Computed values

compound, space group, case, theory, remark, result
NdHoSiO4Te, Pbcm, -, DFT (r2SCAN), 4f moments left out, net magnetic moment μ 0.00 μB/atom
SnCsS₃, P1̄, -, rev-vdW-DF2, -, mean atomic volume 30.3 Å³/atom
CuZr₄P(001) slab, P4/mcc, "CuP-terminated, with 4 Zr beneath", DFT (r2SCAN), -, electron work function 4.32 eV
Au₂Pd₈Mg, C2/m, -, DFT (r2SCAN), -, DOS at E_F with SOC 1.06 per eV per atom
CoLa₄Te, C2/c, -, DFT (r2SCAN), -, ⟨q_Bader⟩(La) 0.78 e; ⟨q_Bader⟩(Co) -1.59 e; ⟨q_Bader⟩(Te) -1.51 e
Ca2ScNbO6, P21/c, (111) surface, DFT (r2SCAN), -, surface energy γ 1.33 J m-2
AlCuSeS, Cc, -, hybrid DFT (HSE06), -, net magnetic moment μ 0.00 μB/atom
BaAlO₄, P3̄m1, -, DFT (r2SCAN), the magnetic order is undecided, maximum local magnetic moment 0.24 Bohr magnetons; magnetisation μ_0M 0.16 T; modulus of the electron spin polarization P(E_F) 100 %; energy change from FM to the most stable non-FM ordering 4 meV per magnetic atom
La2Pd5Cu5, Pmmm, -, DFT (r2SCAN), -, "lanthanum 5d occupation number per atom 2.1; lanthanum 5d band centre (filled states only, Fermi level at zero) -3.03 eV; lanthanum 4f occupation number per atom 0.2; lanthanum 4f band centre (filled states only, Fermi level at zero) -2.47 eV; palladium 4d occupation number per atom 9.3; palladium 4d band centre (filled states only, Fermi level at zero) -3.07 eV"
TiHg₂CsI₈, P1̄, -, r2SCAN+U+rVV10, -, energy above hull (E_hull) 43 meV/atom; D_calc 5.21 g cm⁻³; E_form (SOC) -0.741 eV/atom
InAu₅K₃, Imma, -, DFT (r2SCAN), -, interband contribution to ε_2 at 0.5 eV 24; interband contribution to ε_2 at 0.75 eV 17; interband contribution to ε_2 at 1 eV 22; interband contribution to ε_2 at 1.25 eV 26; interband contribution to ε_2 at 1.5 eV 23; interband contribution to ε_2 at 2 eV 17
MnSn2(BO3)2, C2/m, at 300 K, r2SCAN+U+rVV10, -, phonon frequency below which 50% of the heat is carried 43 cm-1; phonon frequency below which 90% of the heat is carried 166 cm-1
InAsS3, Pnma, interstitial S, hybrid DFT (HSE06), further charges may be stable, ε(+4/+2) − E_v 0.52 eV; E_c − ε(+4/+2) 1.14 eV; ε(+2/0) − E_v 0.91 eV; E_c − ε(+2/0) 0.75 eV
NiAs-type magnesium selenide, -, conduction-band electrons, r2SCAN+SOC, -, thermopower S with 1e+18 carriers/cm³ at 600 K -536 uV/K; thermopower S with 1e+19 carriers/cm³ at 600 K -341 uV/K; thermopower S with 1e+20 carriers/cm³ at 600 K -172 uV/K; thermopower S with 1e+21 carriers/cm³ at 600 K -85 uV/K
Sr8CaCu4Re3O24, Pm-3m, -, r2SCAN+U, -, depth of the other spin channel's band edge below the valence band maximum 0.03 eV; conduction band edge splitting ΔE_c between spin channels 0.21 eV
IrCs₄O₄, C2/m, -, DFT (r2SCAN), without LO-TO splitting, maximum zone-center phonon frequency (no LO-TO splitting) 695 cm-1
a-Zr₀.₆₇Al₀.₃₃O₁.₈₃, -, -, r2SCAN+rVV10, a learned potential made the glass, "κ_min (Cahill-Pohl, 300 K) 1.2 W/m·K; high-temperature limit of the Cahill-Pohl minimum thermal conductivity 1.4 W/m·K; longitudinal sound speed c_L 6.31 km/s; transverse sound velocity 3.31 km/s"
Ir₃RuZr₂Si₄, P4̄m2, -, DFT (r2SCAN), -, ⟨q_Bader⟩(Zr) 1.80 e; ⟨q_Bader⟩(Ru) -1.03 e; ⟨q_Bader⟩(Ir) -2.64 e; ⟨q_Bader⟩(Si) 1.34 e
GaAgSr₂, P4/mmm, -, DFT (r2SCAN), -, mean atomic volume 29.5 Å³/atom
Mg₄P₆N₁₂S, I4̄3m, -, DFT (r2SCAN), -, conduction-band Fröhlich electron–phonon coupling constant 1.18; polaron binding energy E_pol (electron) 115 meV; electron-polaron mass m_pol 0.61 m₀; effective LO phonon energy ħω_LO 96 meV
GaIn₄Mg, C2/m, -, DFT (r2SCAN), -, shear modulus G 7.5 GPa; Young's modulus 21.2 GPa; Poisson's ratio ν 0.42; D_calc 6.45 g cm⁻³; B 45.5 GPa; universal anisotropy index (5G_V/G_R + K_V/K_R − 6) 0.80
Rb2Mg2AsSb, P4mm, -, DFT (r2SCAN), -, D_calc 3.668 g cm⁻³; average nearest-neighbor distance ⟨d_NN⟩ 3.082 Å; a 4.744 Å; lattice constant c 8.372 Å; Rb-site bond length averaged over the 13 nearest neighbours 3.864 Å
Ga₂Pd₇Y, I4/mmm, -, DFT (r2SCAN), -, electronic density of states at the Fermi level N(E_F) 0.17 per eV per atom
Te₃SeO₈, C2, at 8 gigapascals, optB86b-vdW, -, computed minimum direct energy gap 2.915 eV